Computed values

## ZrTi5N6 (P-3m1, no. 164)
r2SCAN meta-GGA results
density of states within about 0.4 eV of the Fermi level: 0.389 states/eV per atom

## Zr2SSeTe2 (P3m1), +0.8% uniaxial strain along [11-20]
r2SCAN+D3(BJ) results
lowest optical phonon at the zone centre (negative if imaginary): 20.50 cm⁻¹